[r²SCAN] Mo3Ta2 (P4/mmm, #123): convex hull distance ΔE_hull = 21 meV per atom, crystal binding energy relative to isolated atoms = 6.74 eV atom⁻¹, N(E_F) = 0.47 per eV per atom, Sommerfeld constant without mass enhancement = 5.55 mJ/(mol K²), ρ_calc = 13.13 g/cm³, ΔH_f (incl. SOC) = -0.184 eV atom⁻¹
[r²SCAN] Mg6GaBi (Amm2): convex hull distance ΔE_hull = 127 meV per atom, crystal binding energy relative to isolated atoms = 1.96 eV atom⁻¹, N(E_F) = 0.35 per eV per atom, Sommerfeld constant without mass enhancement = 6.56 mJ/(mol K²), ρ_calc = 3.90 g/cm³, ΔH_f (incl. SOC) = -0.026 eV atom⁻¹